Computed values

We ran DFT (r2SCAN) on Ga$_2$ZnV (space group I-4m2) and found that its d$_{NN}$(V–Ga) is 2.60 Å and its d$_{NN}$(Zn–Ga) is 2.60 Å. When Ruddlesden–Popper gadolinium titanium oxysulfide is calculated with DFT (r2SCAN), the d$_{NN}$(Ti–O) is 1.80 Å, the d$_{NN}$(Gd–O) is 2.46 Å and the d$_{NN}$(Gd–S) is 2.82 Å. When FePd6 (space group C2/m) is calculated with DFT (r2SCAN), the d$_{NN}$(Fe–Pd) is 2.70 Å and the Pd–Pd nearest-neighbor distance is 2.70 Å. When BaRhF6 (space group Fm-3m) is calculated with DFT (r2SCAN), the d$_{NN}$(Rh–F) is 1.91 Å and the d$_{NN}$(Ba–F) is 2.58 Å. When VCs$_4$Po$_4$ (space group P4$_2$/nmc) is calculated with r²SCAN+rVV10, the d$_{NN}$(V–Po) is 2.66 Å and the d$_{NN}$(Cs–Po) is 3.94 Å. We ran r²SCAN+U on YTiO3 (space group Cc) and found that its d$_{NN}$(Ti–O) is 1.92 Å and its d$_{NN}$(Y–O) is 2.23 Å. When Zn$_5$Ni$_6$V (space group Cmmm) is calculated with DFT (r2SCAN), the d$_{NN}$(V–Ni) is 2.43 Å and the d$_{NN}$(Ni–Zn) is 2.44 Å. When PdIr$_2$Nb$_3$ (space group P4/mmm) is calculated with DFT (r2SCAN), the d$_{NN}$(Nb–Ir) is 2.76 Å and the Pd–Pd nearest-neighbor distance is 2.84 Å. We ran DFT (r2SCAN) on Pd$_3$TiLa$_2$As$_4$ (space group P-4m2) and found that its d$_{NN}$(Pd–As) is 2.52 Å, its d$_{NN}$(Ti–As) is 2.61 Å and its d$_{NN}$(La–As) is 3.25 Å. We ran r²SCAN+rVV10 on dicopper antimonide (space group C2/m) and found that its Cu–Cu nearest-neighbor distance is 2.41 Å and its d$_{NN}$(Cu–Sb) is 2.62 Å. We ran r²SCAN+rVV10 on MnLiFrSe$_2$ (space group I-4m2) and found that its d$_{NN}$(Li–Se) is 2.55 Å, its d$_{NN}$(Mn–Se) is 2.55 Å and its d$_{NN}$(Fr–Se) is 3.80 Å. We ran r²SCAN+rVV10 on SrRhBi (space group P21/c) and found that its d$_{NN}$(Rh–Bi) is 2.61 Å and its d$_{NN}$(Sr–Rh) is 3.04 Å. We ran r²SCAN+U+rVV10 on VCuRbCl$_6$ (space group C2) and found that its d$_{NN}$(Cu–Cl) is 2.29 Å, its d$_{NN}$(V–Cl) is 2.30 Å and its d$_{NN}$(Rb–Cl) is 3.20 Å. We ran DFT (r2SCAN) on PrTm3S6 (space group P2_1/m) and found that its d$_{NN}$(Tm–S) is 2.62 Å and its d$_{NN}$(Pr–S) is 2.91 Å. We ran DFT (r2SCAN) on ZnAl2S4 (space group Pm) and found that its d$_{NN}$(Al–S) is 2.16 Å and its d$_{NN}$(Zn–S) is 2.32 Å. We ran DFT (r2SCAN) on RbAu3Ga2 (space group Pnma) and found that its d$_{NN}$(Au–Ga) is 2.57 Å and its d$_{NN}$(Rb–Au) is 3.51 Å. We ran DFT (r2SCAN) on Al$_2$AgCo (space group P4/mmm) and found that its d$_{NN}$(Co–Al) is 2.46 Å and its d$_{NN}$(Ag–Al) is 2.82 Å. We ran r²SCAN+rVV10 on SbS$_{24}$Cl$_3$ (space group R3m) and found that its S–S nearest-neighbor distance is 2.05 Å and its d$_{NN}$(Sb–Cl) is 2.38 Å. When ZrBa$_2$O$_4$ (space group Pbam) is calculated with DFT (r2SCAN), the d$_{NN}$(Zr–O) is 2.07 Å and the d$_{NN}$(Ba–O) is 2.63 Å. When MnSr$_2$BaCl$_8$ (space group P2/m) is calculated with r²SCAN+U+rVV10, the d$_{NN}$(Mn–Cl) is 2.56 Å, the d$_{NN}$(Sr–Cl) is 2.88 Å and the d$_{NN}$(Ba–Cl) is 3.00 Å. When PdPbKF$_6$ (space group Imma) is calculated with DFT (r2SCAN), the d$_{NN}$(Pd–F) is 1.96 Å, the d$_{NN}$(Pb–F) is 2.41 Å and the d$_{NN}$(K–F) is 2.73 Å. We ran DFT (r2SCAN) on Zn$_8$IrSc$_3$ (space group R3m) and found that its Zn–Zn nearest-neighbor distance is 2.51 Å, its d$_{NN}$(Sc–Ir) is 2.76 Å and its d$_{NN}$(Sc–Zn) is 2.87 Å. We ran r²SCAN+U on NiNaP$_3$O$_9$ (space group R3) and found that its d$_{NN}$(P–O) is 1.49 Å, its d$_{NN}$(Ni–O) is 2.06 Å and its d$_{NN}$(Na–O) is 2.50 Å. We ran DFT (r2SCAN) on Zn$_5$Mn (space group P4/mmm) and found that its d$_{NN}$(Mn–Zn) is 2.68 Å and its Zn–Zn nearest-neighbor distance is 2.69 Å.